First-principles data

r²SCAN + spin-orbit coupling run on LiCd2(SeO3)2(OH) in P21/c finished: SOC-induced valence-band spin splitting = 0.00 meV, valence-band spin-splitting constant = 0.00 eV Å, energy separation of the spin-split conduction bands = 0.00 meV, spin-splitting coefficient αCB = 0.00 eV Å
r²SCAN + spin-orbit coupling run on C13H14O3S in P-1 finished: SOC-induced valence-band spin splitting = 0.00 meV, valence-band spin-splitting constant = 0.00 eV Å, energy separation of the spin-split conduction bands = 0.00 meV, spin-splitting coefficient αCB = 0.00 eV Å
r²SCAN + spin-orbit coupling run on Cs3La3HfS8 in R-3m finished: SOC-induced valence-band spin splitting = 0.00 meV, valence-band spin-splitting constant = 0.00 eV Å, energy separation of the spin-split conduction bands = 0.00 meV, spin-splitting coefficient αCB = 0.00 eV Å
r²SCAN + spin-orbit coupling run on lanthanum beryllate in C2/c finished: SOC-induced valence-band spin splitting = 0.00 meV, valence-band spin-splitting constant = 0.00 eV Å, energy separation of the spin-split conduction bands = 0.00 meV, spin-splitting coefficient αCB = 0.00 eV Å
r²SCAN + spin-orbit coupling run on AgTiF5 in C2/c finished: SOC-induced valence-band spin splitting = 0.00 meV, valence-band spin-splitting constant = 0.00 eV Å, energy separation of the spin-split conduction bands = 0.00 meV, spin-splitting coefficient αCB = 0.00 eV Å
r²SCAN + spin-orbit coupling run on C17H13NO3 in P-1 finished: SOC-induced valence-band spin splitting = 0.00 meV, valence-band spin-splitting constant = 0.00 eV Å, energy separation of the spin-split conduction bands = 0.00 meV, spin-splitting coefficient αCB = 0.00 eV Å
r²SCAN + spin-orbit coupling run on BaAgP in P213 finished: SOC-induced valence-band spin splitting = 12 meV, energy separation of the spin-split conduction bands = 38 meV, spin-splitting coefficient αCB = 0.71 eV Å
r²SCAN + spin-orbit coupling run on AgCdScCl6 in P-31c finished: SOC-induced valence-band spin splitting = 0.00 meV, valence-band spin-splitting constant = 0.00 eV Å, energy separation of the spin-split conduction bands = 0.00 meV, spin-splitting coefficient αCB = 0.00 eV Å
r²SCAN + spin-orbit coupling run on Ca4CdSe5 in R-3m finished: SOC-induced valence-band spin splitting = 0.00 meV, valence-band spin-splitting constant = 0.00 eV Å, energy separation of the spin-split conduction bands = 0.00 meV, spin-splitting coefficient αCB = 0.00 eV Å
r²SCAN + spin-orbit coupling run on Pb4Sn3WO13 in R3m finished: SOC-induced valence-band spin splitting = 1 meV, energy separation of the spin-split conduction bands = 0.00 meV
r²SCAN + spin-orbit coupling run on HgPdS2 in C2/c finished: SOC-induced valence-band spin splitting = 0.00 meV, valence-band spin-splitting constant = 0.00 eV Å, energy separation of the spin-split conduction bands = 0.00 meV, spin-splitting coefficient αCB = 0.00 eV Å
r²SCAN + spin-orbit coupling run on W2TeSe3 in P3m1 finished: SOC-induced valence-band spin splitting = 0.00 meV, valence-band spin-splitting constant = 0.11 eV Å, energy separation of the spin-split conduction bands = 31 meV
r²SCAN + spin-orbit coupling run on Ga2TeSeS in Cc finished: SOC-induced valence-band spin splitting = 6 meV, valence-band spin-splitting constant = 0.24 eV Å, energy separation of the spin-split conduction bands = 10 meV, spin-splitting coefficient αCB = 0.36 eV Å
r²SCAN + spin-orbit coupling run on Zr2TiPd4Sb4 in I-42m finished: SOC-induced valence-band spin splitting = 3 meV, valence-band spin-splitting constant = 0.14 eV Å, energy separation of the spin-split conduction bands = 0.00 meV, spin-splitting coefficient αCB = 0.15 eV Å
r²SCAN + spin-orbit coupling run on Ra2BiScO6 in Fm-3m finished: SOC-induced valence-band spin splitting = 0.00 meV, valence-band spin-splitting constant = 0.00 eV Å, energy separation of the spin-split conduction bands = 0.00 meV, spin-splitting coefficient αCB = 0.00 eV Å
r²SCAN + spin-orbit coupling run on TlYMgCl6 in P-31c finished: SOC-induced valence-band spin splitting = 0.00 meV, valence-band spin-splitting constant = 0.00 eV Å, energy separation of the spin-split conduction bands = 0.00 meV, spin-splitting coefficient αCB = 0.00 eV Å
r²SCAN + spin-orbit coupling run on Cs2GeP4O13 in P-1 finished: SOC-induced valence-band spin splitting = 0.00 meV, valence-band spin-splitting constant = 0.00 eV Å, energy separation of the spin-split conduction bands = 0.00 meV, spin-splitting coefficient αCB = 0.00 eV Å
r²SCAN + spin-orbit coupling run on SrAu2GeS4 in I222 finished: SOC-induced valence-band spin splitting = 21 meV, valence-band spin-splitting constant = 0.22 eV Å, energy separation of the spin-split conduction bands = 8 meV, spin-splitting coefficient αCB = 0.28 eV Å
r²SCAN + spin-orbit coupling run on PON in Cc finished: SOC-induced valence-band spin splitting = 0.00 meV, energy separation of the spin-split conduction bands = 0.00 meV
r²SCAN + spin-orbit coupling run on CsAlTe2 in C2/c finished: SOC-induced valence-band spin splitting = 0.00 meV, valence-band spin-splitting constant = 0.00 eV Å, energy separation of the spin-split conduction bands = 0.00 meV, spin-splitting coefficient αCB = 0.00 eV Å
r²SCAN + spin-orbit coupling run on platinum pyrophosphate in P21/c finished: SOC-induced valence-band spin splitting = 0.00 meV, valence-band spin-splitting constant = 0.00 eV Å, energy separation of the spin-split conduction bands = 0.00 meV, spin-splitting coefficient αCB = 0.00 eV Å
r²SCAN + spin-orbit coupling run on C8H12O4S in P21 finished: SOC-induced valence-band spin splitting = 0.00 meV, energy separation of the spin-split conduction bands = 0.00 meV
r²SCAN + spin-orbit coupling run on SrBi2PtO6 in R3 finished: SOC-induced valence-band spin splitting = 210 meV, valence-band spin-splitting constant = 0.70 eV Å, energy separation of the spin-split conduction bands = 130 meV, spin-splitting coefficient αCB = 0.68 eV Å
r²SCAN + spin-orbit coupling run on Cs2PbBe2Se4 in C2/m finished: SOC-induced valence-band spin splitting = 0.00 meV, valence-band spin-splitting constant = 0.00 eV Å, energy separation of the spin-split conduction bands = 0.00 meV, spin-splitting coefficient αCB = 0.00 eV Å
r²SCAN + spin-orbit coupling run on KPaPd2Sb2 in P-3m1 finished: SOC-induced valence-band spin splitting = 0.00 meV, valence-band spin-splitting constant = 0.00 eV Å, energy separation of the spin-split conduction bands = 0.00 meV, spin-splitting coefficient αCB = 0.00 eV Å
r²SCAN + spin-orbit coupling run on Cs3KSb2O5 in Cm finished: SOC-induced valence-band spin splitting = 2 meV, energy separation of the spin-split conduction bands = 48 meV
r²SCAN + spin-orbit coupling run on Cs2RbInBi2 in Ibam finished: SOC-induced valence-band spin splitting = 0.00 meV, valence-band spin-splitting constant = 0.00 eV Å, energy separation of the spin-split conduction bands = 0.00 meV, spin-splitting coefficient αCB = 0.00 eV Å
r²SCAN + spin-orbit coupling run on 1T-hafnium disulfide finished: SOC-induced valence-band spin splitting = 0.00 meV, valence-band spin-splitting constant = 0.00 eV Å, energy separation of the spin-split conduction bands = 0.00 meV, spin-splitting coefficient αCB = 0.00 eV Å
r²SCAN + spin-orbit coupling run on Au2Ga2Se3S in C2 finished: SOC-induced valence-band spin splitting = 170 meV, energy separation of the spin-split conduction bands = 17 meV, spin-splitting coefficient αCB = 0.33 eV Å
r²SCAN + spin-orbit coupling run on Ag2Mg(CO3)2 in C2/m finished: SOC-induced valence-band spin splitting = 0.00 meV, valence-band spin-splitting constant = 0.00 eV Å, energy separation of the spin-split conduction bands = 0.00 meV, spin-splitting coefficient αCB = 0.00 eV Å
r²SCAN + spin-orbit coupling run on KAg2InF6 in P21/c finished: SOC-induced valence-band spin splitting = 0.00 meV, valence-band spin-splitting constant = 0.00 eV Å, energy separation of the spin-split conduction bands = 0.00 meV, spin-splitting coefficient αCB = 0.00 eV Å
r²SCAN + spin-orbit coupling run on indium sulfide in Cm finished: SOC-induced valence-band spin splitting = 6 meV, energy separation of the spin-split conduction bands = 0.00 meV